Computed values

At the HSE06 level, Ca2Cl8SrV in P2/m shows a largest absolute integrated magnetization in any V atomic sphere of 2.53 Bohr magnetons.

At the HSE06 level, Ca4RhO6 in R-3c shows a largest absolute integrated magnetization in any Rh atomic sphere of 0.58 Bohr magnetons.

According to HSE06, RaPa(PO4)2 in C2/c has a largest absolute integrated magnetization in any Pa atomic sphere of 0.83 Bohr magnetons.

According to HSE06, LaMoF6 in C2/m has a largest absolute integrated magnetization in any Mo atomic sphere of 1.71 Bohr magnetons.

At the HSE06 level, Ac2CuNiO6 in Fm-3m shows a largest absolute integrated magnetization in any Cu atomic sphere of 0.91 Bohr magnetons, a largest absolute integrated magnetization in any Ni atomic sphere of 0.86 Bohr magnetons and a largest absolute integrated magnetization in any O atomic sphere of 0.16 Bohr magnetons.

At the HSE06 level, LaO5Os in C2/c shows a largest absolute integrated magnetization in any Os atomic sphere of 0.36 Bohr magnetons and a largest absolute integrated magnetization in any O atomic sphere of 0.14 Bohr magnetons.

At the HSE06 level, KO4Rb in C2/m shows a largest absolute integrated magnetization in any O atomic sphere of 0.32 Bohr magnetons.

According to HSE06, Ba2NbS4 in I4/mmm has a largest absolute integrated magnetization in any Nb atomic sphere of 0.35 Bohr magnetons.

At the HSE06 level, CaCl6In2Mn in R-3 shows a largest absolute integrated magnetization in any Mn atomic sphere of 4.49 Bohr magnetons.

At the HSE06 level, Na2MgPaS4 in P2/m shows a largest absolute integrated magnetization in any Pa atomic sphere of 0.90 Bohr magnetons.

At the HSE06 level, Ag6SeF12 in R-3 shows a largest absolute integrated magnetization in any Ag atomic sphere of 0.22 Bohr magnetons.

At the HSE06 level, KCrO2 (potassium chromite) in P6_3/mmc shows a largest absolute integrated magnetization in any Cr atomic sphere of 2.50 Bohr magnetons.

At the HSE06 level, Br8Li3Mn2 in C2/m shows a largest absolute integrated magnetization in any Mn atomic sphere of 4.26 Bohr magnetons.

At the HSE06 level, CuO7Pr4 in C2/m (remark: 4f moments left out) shows a largest absolute integrated magnetization in any Cu atomic sphere of 0.64 Bohr magnetons.

At the HSE06 level, Br2OPa in R3m shows a largest absolute integrated magnetization in any Pa atomic sphere of 0.72 Bohr magnetons.

At the HSE06 level, MnO4Pd in P2_1/c shows a largest absolute integrated magnetization in any Mn atomic sphere of 2.59 Bohr magnetons.

According to HSE06, NiO6SbSr2 in I4/m has a largest absolute integrated magnetization in any Ni atomic sphere of 1.00 Bohr magnetons.

At the HSE06 level, CaLa3Mn4O12 in Pm shows a largest absolute integrated magnetization in any Mn atomic sphere of 3.33 Bohr magnetons. Experiment gives La0.75Ca0.25MnO3 (alloy) an ordered moment of 3.5 μB (for Mn, 20 K, neutron powder diffraction).

At the HSE06 level, Ca12Co7FeO24 in P2 shows a largest absolute integrated magnetization in any Fe atomic sphere of 3.98 Bohr magnetons, a largest absolute integrated magnetization in any Co atomic sphere of 3.02 Bohr magnetons and a largest absolute integrated magnetization in any O atomic sphere of 0.16 Bohr magnetons.

According to HSE06, NiSO4 in P21/m has a largest absolute integrated magnetization in any Ni atomic sphere of 1.73 Bohr magnetons. Experiment gives NiSO4 (CrVO4 type, Cmcm) an ordered moment of 2.1 μB (for Ni, neutron diffraction).

According to HSE06, Bi3MgO8Zn2 in P-1 has a largest absolute integrated magnetization in any O atomic sphere of 0.16 Bohr magnetons and a largest absolute integrated magnetization in any Bi atomic sphere of 0.12 Bohr magnetons.

According to HSE06, Cl6IrKNa in P-31c has a largest absolute integrated magnetization in any Ir atomic sphere of 0.61 Bohr magnetons.

According to HSE06, cubic double perovskite IrNiO6Sr2 has a largest absolute integrated magnetization in any Ni atomic sphere of 1.74 Bohr magnetons, a largest absolute integrated magnetization in any Ir atomic sphere of 1.25 Bohr magnetons and a largest absolute integrated magnetization in any O atomic sphere of 0.21 Bohr magnetons.

At the HSE06 level, Fe2Li2NpO6 in C2/m shows a largest absolute integrated magnetization in any Fe atomic sphere of 3.43 Bohr magnetons, a largest absolute integrated magnetization in any Np atomic sphere of 1.21 Bohr magnetons and a largest absolute integrated magnetization in any O atomic sphere of 0.12 Bohr magnetons.